Calculated properties

Crystal	Space group	Case	Theory	Remark	Result
TaTi₅Sb₂	No. 115	-	r2SCAN meta-GGA	-	Ti spin moment magnitude (with SOC) 0.62 Bohr magnetons; net spin magnetic moment including spin–orbit interaction 4.40 μB per formula unit
ordered CaAg₂In₀.₅Al₁.₅	No. 115	-	r2SCAN meta-GGA	metallic, and in good metals electrons carry most of the heat	K/G 3.19; vl 4.15 km s⁻¹; transverse wave speed cT 1.95 km s⁻¹; Debye-averaged speed of sound 2.19 km s⁻¹; Debye temperature 235 K; minimum lattice contribution to the thermal conductivity 0.58 W/m·K
low-cristobalite gallium phosphate	-	(011) facet, outermost layer 2 O, subsurface O	r2SCAN meta-GGA	-	theoretical electronic band gap of the surface 4.00 eV
AsPSe4	C2/c	-	r²SCAN+rVV10	-	average volume of arsenic atoms by Bader partitioning 22.9 Å^3; average volume of phosphorus atoms by Bader partitioning 15.3 Å^3; average volume of selenium atoms by Bader partitioning 34.5 Å^3
Cr₃O₅	No. 15	-	r²SCAN+U	-	maximum local magnetic moment 2.24 Bohr magnetons; saturation magnetic polarisation Js 1.18 T; abs((N_↑ − N_↓)/(N_↑ + N_↓)) at EF 100 %; energy gain of the FM state over the most stable alternative spin configuration 14.6 meV per magnetic atom
CsVF₆ (cesium hexafluorovanadate(V))	No. 216	-	r2SCAN meta-GGA	doubtful	density ρ 2.774 g cm⁻³; unit cell dimension a 8.934 Å
Zn₆Au₆Hf	No. 191	-	r2SCAN meta-GGA	-	reflectance at a wavelength of 450 nm 62 %; reflectance at a wavelength of 550 nm 61 %; reflectance at a wavelength of 633 nm 62 %; reflectance at a wavelength of 650 nm 63 %
ordered ZnTe₀.₅Se₀.₅	No. 156	(10-10) facet, outermost layer ZnTe, subsurface ZnSe and, on the other side, outermost layer ZnSe, subsurface ZnTe	r²SCAN+rVV10	-	surface energy averaged over both terminations 0.39 J/m²; mean tensile surface stress τ (in-plane average) 0.2 N/m
Sc₃BiN₂	No. 194	-	r2SCAN meta-GGA	-	ε2^inter(0.5 eV) 36; ε2^inter(0.75 eV) 36; ε2^inter(1 eV) 36; ε2^inter(1.25 eV) 25; ε2^inter(1.5 eV) 17; ε2^inter(2 eV) 9.2
ThCN	No. 12	-	HSE06 hybrid DFT	-	theoretical energy band gap 2.39 eV
ZnAu₆Cu₅	No. 71	-	r2SCAN meta-GGA	-	ρλ along the worst axis 9.27 ×10⁻¹⁶ Ω m²
AgNaBeSiSe₄	No. 82	-	DD-RSH-CAM	-	theoretical energy band gap 3.13 eV